Simulation summary

With r2SCAN meta-GGA, we obtain for Nb₃CoIr₂Al₆ (No. 65) a volume of the unit cell (Z = 2) of 352.6 Å³. Calculations on BiAl₂BO₆ (No. 15) with r2SCAN meta-GGA yield a unit cell volume (Z = 4) of 460.4 Å³. Calculations on Mg₂WGeO₆ (No. 146) with PET-OMat-S (machine-learned potential) yield a unit-cell volume (hexagonal axes, Z = 3) of 348.4 Å³. With r²SCAN+rVV10, we obtain for Al₂Si₂O₅(OH)₄ (No. 9) a volume of the conventional unit cell of 642.6 Å³ and a number of formula units Z of 4.